Calculated properties

Task: estimate the DFT (r2SCAN) result for HfAgB (P-3m1, trigonal).
Answer: main component V_zz of the EFG tensor at B -0.14 ×10²¹ V/m², boron electric field gradient (EFG) asymmetry parameter 0.00, magnitude of C_Q(B) 0.137 MHz and highest B NQR frequency 0.068 MHz

Task: estimate the r2SCAN+rVV10 result for C12H10CrO6 (P2_1, monoclinic).
Answer: main component V_zz of the EFG tensor at Cr 2.83 ×10²¹ V/m², chromium electric field gradient (EFG) asymmetry parameter 0.44, magnitude of C_Q(Cr) 10.3 MHz and highest Cr NQR frequency 5.29 MHz

Task: estimate the DFT (r2SCAN) result for SrRhIn2Al2 (Pmma, orthorhombic).
Answer: main component V_zz of the EFG tensor at In 6.12 ×10²¹ V/m², indium electric field gradient (EFG) asymmetry parameter 0.22, magnitude of C_Q(In) 114 MHz and highest In NQR frequency 19.0 MHz

Task: estimate the DFT (r2SCAN) result for Li2CdGeCl6 (R3).
Answer: main component V_zz of the EFG tensor at Cd 0.89 ×10²¹ V/m², cadmium electric field gradient (EFG) asymmetry parameter 0.00, main component V_zz of the EFG tensor at Ge 0.35 ×10²¹ V/m², germanium electric field gradient (EFG) asymmetry parameter 0.00, magnitude of C_Q(Ge) 1.64 MHz and highest Ge NQR frequency 0.273 MHz

Task: estimate the r2SCAN+U result for YCu4Co3O12 (Im-3, cubic).
Answer: main component V_zz of the EFG tensor at Co -9.62 ×10²¹ V/m², cobalt electric field gradient (EFG) asymmetry parameter 0.34, magnitude of C_Q(Co) 97.7 MHz, highest Co NQR frequency 20.7 MHz, main component V_zz of the EFG tensor at O -10.4 ×10²¹ V/m² and oxygen electric field gradient (EFG) asymmetry parameter 0.46

Q: What does DFT (r2SCAN) give for Pd4Cu3Ag (P4/mmm, tetragonal)?
A: The main component V_zz of the EFG tensor at Pd is -0.82 ×10²¹ V/m², the palladium electric field gradient (EFG) asymmetry parameter is 0.23, the magnitude of C_Q(Pd) is 13.0 MHz, the highest Pd NQR frequency is 3.87 MHz, the main component V_zz of the EFG tensor at Ag is -0.18 ×10²¹ V/m² and the silver electric field gradient (EFG) asymmetry parameter is 0.00.

Task: estimate the DFT (r2SCAN) result for HfPt9Al2 (P4/mmm, tetragonal).
Answer: main component V_zz of the EFG tensor at Al -0.01 ×10²¹ V/m²

Task: estimate the DFT (r2SCAN) result for TiRhCu (Pnma, orthorhombic).
Answer: main component V_zz of the EFG tensor at Ti 0.77 ×10²¹ V/m², titanium electric field gradient (EFG) asymmetry parameter 0.45, magnitude of C_Q(Ti) 4.63 MHz, highest Ti NQR frequency 0.970 MHz, main component V_zz of the EFG tensor at Rh 4.65 ×10²¹ V/m² and rhodium electric field gradient (EFG) asymmetry parameter 0.08

Q: What does DFT (r2SCAN) give for ZnSnP4O12 (C2/c, monoclinic)?
A: The main component V_zz of the EFG tensor at Zn is -2.68 ×10²¹ V/m², the zinc electric field gradient (EFG) asymmetry parameter is 0.83, the magnitude of C_Q(Zn) is 7.92 MHz, the highest Zn NQR frequency is 2.16 MHz, the main component V_zz of the EFG tensor at Sn is 4.80 ×10²¹ V/m² and the tin electric field gradient (EFG) asymmetry parameter is 0.45.

Q: What does DFT (r2SCAN) give for palladium diantimonide (PdSb2) (Pnnm, orthorhombic)?
A: The main component V_zz of the EFG tensor at Pd is -0.21 ×10²¹ V/m², the palladium electric field gradient (EFG) asymmetry parameter is 0.73, the magnitude of C_Q(Pd) is 3.39 MHz, the highest Pd NQR frequency is 0.938 MHz, the main component V_zz of the EFG tensor at Sb is 7.12 ×10²¹ V/m² and the antimony electric field gradient (EFG) asymmetry parameter is 0.03.

Q: What does r2SCAN+rVV10 give for potassium tetrathiophosphate (K3PS4) (Pnma, orthorhombic)?
A: The main component V_zz of the EFG tensor at P is -0.63 ×10²¹ V/m² and the phosphorus electric field gradient (EFG) asymmetry parameter is 0.98.

Q: What does DFT (r2SCAN) give for Hg2ZnO2(SeO4) (P-1)?
A: The main component V_zz of the EFG tensor at Zn is -2.42 ×10²¹ V/m², the zinc electric field gradient (EFG) asymmetry parameter is 0.83, the magnitude of C_Q(Zn) is 7.14 MHz, the highest Zn NQR frequency is 1.94 MHz, the main component V_zz of the EFG tensor at Se is -2.87 ×10²¹ V/m² and the selenium electric field gradient (EFG) asymmetry parameter is 0.22.